Calculated properties

BaZnSi in No. 47 was studied in r2SCAN, where its plasma frequency equals 2.17 eV, its Fermi velocity v_F (rms) equals 3.76 ×10⁵ m/s, its ρλ equals 41.9 ×10⁻¹⁶ Ω m², its minimum plasma energy ħω_p equals 1.74 eV, its maximum plasma frequency equals 2.73 eV and its figure of merit ρλ along the optimal transport axis equals 28.8 ×10⁻¹⁶ Ω m².
Ba₅Cr₃O₁₂F in No. 173 was studied in r2SCAN+U (remark: without LO-TO splitting), where its maximum zone-center phonon frequency (no LO-TO splitting) equals 890 cm-1.
Within r2SCAN shifted to the HSE06 gap, RbBaPaO₄ in No. 107 is found to have a n(0) of 1.85, a high-frequency dielectric constant of 3.43, a n(589 nm) of 1.88, an optical anisotropy Δn in the long-wavelength limit of 0.072, a birefringence value (Δn) at λ = 589 nm of 0.075 and a reciprocal dispersive power of 43.
Cs₂TiTeSe₂ in No. 63 was studied in r2SCAN+rVV10 shifted to the HSE06 gap, where its theoretical energy difference ΔE (absorption onset minus band gap) equals 0.01 eV, its direct optical absorption onset E_onset at 10 μm⁻¹ equals 1.83 eV and its maximum theoretical PV efficiency for a 0.5-micrometer-thick absorber (direct absorption only) equals 28.5 %.
Within r2SCAN+rVV10, the CaLa₅Te₆(001) surface in No. 12 (terminated by a half layer of CaLa₂, with 3 Te beneath) is found to have a half the trace of the surface stress tensor (tensile positive) of 0.1 N/m.
strontium magnesium fluoride in No. 36 was studied in r2SCAN (remark: signs depend on the cell's orientation), where its r42^el equals -0.01 pm/V, its r13^el equals 0.02 pm/V, its r33^el equals -0.05 pm/V, its r51^el equals 0.02 pm/V and its r23^el equals -0.01 pm/V.
Within r2SCAN, HfZr₂Pd₉ in No. 123 is found to have a ΔE_f of -0.8 eV/atom.
Within r2SCAN, Ca2CuAu3Ga4 in P-4m2 is found to have a stiffness matrix element C11 of 114 GPa, a stiffness matrix element C12 of 53.2 GPa, a stiffness matrix element C13 of 78.6 GPa, a stiffness matrix element C33 of 125 GPa and a stiffness matrix element C66 of 20.9 GPa.
Within HSE06 + spin-orbit coupling, CB electrons in In₂(CN₂)₃ in No. 167 is found to have a Seebeck coefficient (1e+18 cm⁻³ doping, 300 K) of -477 μV/K, a Seebeck coefficient (1e+19 cm⁻³ doping, 300 K) of -282 μV/K, a Seebeck coefficient (1e+20 cm⁻³ doping, 300 K) of -112 μV/K and a Seebeck coefficient (1e+21 cm⁻³ doping, 300 K) of -28 μV/K.
Within r2SCAN+rVV10, La₄SiTe₃ in No. 139 is found to have a V/N of 33 Å^3/atom.
MgHf₃Rh₄ in No. 166 was studied in r2SCAN, where its N(E_F) equals 0.75 per eV per atom.
Within r2SCAN, manganese disilicide in No. 123 is found to have a net magnetic moment μ of 0.3 Bohr magnetons per atom.